According to HSE06, Cs2SnF4 in #63 has a theoretical band gap of 2.71 eV.